revPBE run on nickelphosphide (Ni₃P) finished: lattice parameter along the a axis = 9.007 Å, lattice constant c = 4.409 Å; vs expt.: a = 8.94, c = 4.4 Å (Fe3P type)
r2SCAN run on AuAgCu2 in P4/mmm finished: lattice parameter along the a axis = 4.012 Å, lattice constant c = 3.590 Å, density = 12.41 g cm⁻³, nearest-neighbor distance averaged over all atoms = 2.692 Å
r2SCAN run on trigonal Ru-Rh compound Ru₁₁Rh₃ in P3m1, Cu_{Rh} (site 2 of 3), with 11.1% copper finished: lattice parameter along the a axis = 2.701 Å, lattice constant c = 29.92 Å, mean dopant-site bond length (CN = 12) = 2.677 Å, volume change per atom = -0.292 %
r2SCAN run on Fe5Ga in C2/m finished: lattice parameter along the a axis = 8.590 Å, lattice parameter b = 4.078 Å, lattice constant c = 5.017 Å, density = 8.081 g cm⁻³, nearest-neighbor distance averaged over all atoms = 2.460 Å, β (conventional cell) = 125.3 degrees
r2SCAN run on monoclinic Co-Pd-Ni compound Co₂Pd₂Ni₃ in Cm finished: lattice parameter along the a axis = 8.098 Å, lattice parameter b = 3.663 Å, lattice constant c = 5.727 Å, density = 10.01 g cm⁻³, nearest-neighbor distance averaged over all atoms = 2.513 Å, β (conventional cell) = 98.38 degrees
HSE06 run on triclinic manganese gold oxide MnAuO₃ in P1̄, H_{O} (next to 1 Au and 2 Mn), site fraction 1/18 (remark: not the ground state) finished: lattice parameter along the a axis = 4.434 Å, lattice parameter b = 6.019 Å, lattice constant c = 5.051 Å, volume change per atom = 1.376 %
optB86b-vdW run on Cs2AgBiBr6 in Fm-3m finished: lattice parameter along the a axis = 11.269 Å; vs expt.: a = 11.25 Å (cubic double perovskite, single crystal, 298 K)
r2SCAN run on cubic Rh-Sn compound RhSn₂ in Fm3̄m finished: lattice parameter along the a axis = 6.348 Å, density = 8.835 g cm⁻³, nearest-neighbor distance averaged over all atoms = 2.749 Å, average nearest-neighbor distance around Sn (CN = 4) = 2.749 Å; vs expt.: RhSn2 (CoGe2 type): density = 9.39 g/cm³ (low-temperature form)
rVV10 run on MnS2 in Pm finished: lattice parameter along the a axis = 5.651 Å, lattice parameter b = 3.329 Å, lattice constant c = 11.39 Å
PBEsol run on AgPbBr3 in Pm finished: lattice parameter along the a axis = 5.915 Å, lattice parameter b = 4.420 Å, lattice constant c = 7.439 Å, density = 5.154 g cm⁻³, nearest-neighbor distance averaged over all atoms = 2.769 Å, mean nearest-neighbor distance d_NN(Br) = 2.746 Å
r2SCAN run on tetragonal iron oxide Fe₃O₄ in I4₁/amd, Bi_{Fe} (4-fold site), site fraction 1/12 finished: lattice parameter along the a axis = 6.069 Å, lattice constant c = 8.561 Å, mean dopant-site bond length (CN = 4) = 2.179 Å, volume change per atom = 4.500 %
revPBE run on cubic strontium boride SrB₆ in Pm3̄m finished: lattice parameter along the a axis = 4.221 Å; vs expt.: a = 4.2 Å (CaB6 type (D21))
PBEsol run on Fe3Ir2Ni5 in P3m1 finished: lattice parameter along the a axis = 2.575 Å, lattice constant c = 20.16 Å, density = 12.13 g cm⁻³, nearest-neighbor distance averaged over all atoms = 2.475 Å, shortest Ni–neighbor distance in the first coordination shell = 2.433 Å, distance from nickel to the furthest atom in its first coordination sphere = 2.575 Å
HSE06 run on orthorhombic barium magnesium sulfide BaMgS₂ in Pmmn finished: lattice parameter along the a axis = 4.237 Å, lattice parameter b = 5.045 Å, lattice constant c = 9.496 Å, density = 3.694 g cm⁻³, nearest-neighbor distance averaged over all atoms = 2.644 Å, mean nearest-neighbor distance d_NN(S) = 2.502 Å
r2SCAN run on orthorhombic Ti₃Pt₃GeSi₂ in Imm2 finished: lattice parameter along the a axis = 4.166 Å, lattice parameter b = 12.50 Å, lattice constant c = 5.895 Å
r2SCAN run on monoclinic La₆SbTe₃S₂ in C2/m, P_{S}, site fraction 1/6 finished: lattice parameter along the a axis = 7.671 Å, lattice parameter b = 13.29 Å, lattice constant c = 7.866 Å, mean dopant-site bond length (CN = 6) = 2.980 Å, volume change per atom = 0.440 %
r2SCAN run on tetragonal Pt-Pd-Sn compound PtPdSn₄ in P4/mmm finished: lattice parameter along the a axis = 4.583 Å, lattice constant c = 6.487 Å
r2SCAN run on trigonal Pb₂SnSTe₂ in P3m1, (0001) in-plane biaxial strain of +0.8% finished: lattice parameter along the a axis = 4.483 Å, lattice constant c = 10.88 Å, density = 7.195 g cm⁻³, nearest-neighbor distance averaged over all atoms = 3.071 Å, shortest Te–neighbor distance in the first coordination shell = 3.114 Å, distance from tellurium to the furthest atom in its first coordination sphere = 3.351 Å
HSE06 run on monoclinic PbMgAsO₄F in C2/c finished: lattice parameter along the a axis = 6.938 Å, lattice parameter b = 9.266 Å, lattice constant c = 7.273 Å, density = 6.025 g cm⁻³, nearest-neighbor distance averaged over all atoms = 1.851 Å, β (conventional cell) = 113.3 degrees
HSE06 run on cubic scandium rhodium telluride ScRhTe in F4̄3m finished: lattice parameter along the a axis = 6.253 Å, density = 7.482 g cm⁻³, nearest-neighbor distance averaged over all atoms = 2.708 Å, shortest Rh–neighbor distance in the first coordination shell = 2.708 Å, distance from rhodium to the furthest atom in its first coordination sphere = 2.708 Å
r2SCAN run on monoclinic lanthanum yttrium aluminum carbide LaY₂AlC in P2/m finished: lattice parameter along the a axis = 4.934 Å, lattice parameter b = 4.933 Å, lattice constant c = 5.168 Å
r2SCAN run on trigonal barium lanthanum palladium arsenide BaLaPd₂As₂ in P3̄m1 finished: lattice parameter along the a axis = 4.380 Å, lattice constant c = 8.784 Å
r2SCAN run on orthorhombic Zr-Ga-Al compound Zr₃Ga₃Al₂ in Pmmm, (100) in-plane biaxial strain of -0.75% finished: lattice parameter along the a axis = 4.043 Å, lattice parameter b = 4.172 Å, lattice constant c = 8.522 Å, density = 6.200 g cm⁻³, nearest-neighbor distance averaged over all atoms = 2.842 Å, shortest Ga–neighbor distance in the first coordination shell = 2.782 Å
r2SCAN run on Sn3PtS6Te2 in Cm, Al substituting for Sn (next to 4 S and 2 Te), 1 in 12 finished: lattice parameter along the a axis = 12.79 Å, lattice parameter b = 7.650 Å, lattice constant c = 7.417 Å, mean dopant-site bond length (CN = 6) = 2.574 Å, volume change per atom = -1.876 %
r2SCAN run on tetragonal Zr₂PdNiCu₂In₂ in P4̄m2 finished: lattice parameter along the a axis = 4.508 Å, lattice constant c = 6.477 Å, density = 8.884 g cm⁻³, nearest-neighbor distance averaged over all atoms = 2.755 Å
r2SCAN run on tetragonal titanium tungsten molybdenum silicide TiWMo₂Si₈ in P4/mmm, Fe_{Mo}, site fraction 1/8 finished: lattice parameter along the a axis = 3.191 Å, lattice constant c = 15.79 Å, mean dopant-site bond length (CN = 10) = 2.592 Å, volume change per atom = -0.866 %
PBE run on tetragonal chromium boride Cr₅B₃ in I4/mcm finished: lattice parameter along the a axis = 5.435 Å, lattice constant c = 9.949 Å; vs expt.: a = 5.46 Å (Cr5B3 type)
r2SCAN run on monoclinic Sn₄GeSiC₂ in Pm, under 4 GPa finished: lattice parameter along the a axis = 6.381 Å, lattice parameter b = 3.827 Å, lattice constant c = 6.928 Å, density = 5.886 g cm⁻³, nearest-neighbor distance averaged over all atoms = 2.105 Å, shortest Sn–neighbor distance in the first coordination shell = 2.212 Å
r2SCAN run on rhombohedral titanium tungsten aluminum carbide Ti₄WAl₂C₃ in R3m finished: lattice parameter along the a axis = 3.045 Å, lattice constant c = 48.30 Å
r2SCAN run on Mo2Cu3Ni3 in P-6m2 finished: lattice parameter along the a axis = 5.177 Å, lattice constant c = 4.185 Å, density = 9.550 g cm⁻³, nearest-neighbor distance averaged over all atoms = 2.542 Å, shortest Cu–neighbor distance in the first coordination shell = 2.514 Å, distance from copper to the furthest atom in its first coordination sphere = 2.662 Å
PBEsol run on scheelite-type NaO₄I, (001) in-plane biaxial strain of +1% finished: lattice parameter along the a axis = 5.393 Å, lattice constant c = 11.64 Å, density = 4.196 g cm⁻³, nearest-neighbor distance averaged over all atoms = 1.919 Å, shortest Na–neighbor distance in the first coordination shell = 2.545 Å, distance from sodium to the furthest atom in its first coordination sphere = 2.556 Å; vs expt.: unstrained NaO4I (scheelite type, I41/a): a = 5.32, c = 11.93 Å, density = 4.174 g/cm³ (single crystal, X-ray density, X-ray diffraction)
r2SCAN run on orthorhombic Sc₄AsSe₃ in Cmmm, uniaxial strain ε = +1.5% along [010] finished: lattice parameter along the a axis = 7.751 Å, lattice parameter b = 11.13 Å, lattice constant c = 3.855 Å, density = 4.911 g cm⁻³, nearest-neighbor distance averaged over all atoms = 2.704 Å, shortest Se–neighbor distance in the first coordination shell = 2.735 Å